DFT results

According to r2SCAN, BiSc2Y2S3 [Cmmm, orthorhombic] has a unit cell volume (16 atoms) of 350.2 Å³.
According to PET-OMAD-S (machine-learned potential), ordered Si0.4Ge0.6 [R3m, rhombohedral] has a unit cell volume (hexagonal axes) of 645.6 Å³, a number of atoms in the cell of 30 and a volume per atom of 21.52 Å³.
According to GFN1-xTB (tight binding), GaAlIn4P4As2 [C222, orthorhombic] has a unit cell volume of 598.9 Å³ and a number of formula units Z of 2.
According to PET-OMAD-S (machine-learned potential), ZnRb2S2 [Ibam, orthorhombic] has a unit cell volume of 561.0 Å³, a number of formula units Z of 4 and a volume per atom of 28.05 Å³.